DFT results

## PtNa2S2 (Cmc2_1, No. 36)
r2SCAN + spin-orbit coupling results
remark: The undoped crystal's own electrons and holes change the coefficient by 10 μV/K or more up to 10¹⁸ per cm³ at 900 K, and the second set's often at heavier doping and lower temperature too. Those values hang on the gap, and on giving electrons and holes the same relaxation time. r2SCAN usually makes a gap too narrow. HSE06 gives these bands a gap of 2.26 eV
undoped conductivity over relaxation time (900 K): 0.0045 ×10¹⁸ per Ω m s

## K4NaCe3S8 (R-3m)
r2SCAN+rVV10 results
states at the Fermi level per eV per atom of its element (Ce 5d): 0.007
states at the Fermi level per eV per atom of its element (Ce 4f): 4.86
states at the Fermi level per eV per atom of its element (S 3p): 0.004

## CsNaY2InO2F9 (Amm2, No. 38)
HSE06 results
calculated least direct gap: 5.62 eV

## MnTl2NaBr5 (Cmc2_1, No. 36)
r2SCAN+U+rVV10 results
net magnetic moment: 0.00 μB per atom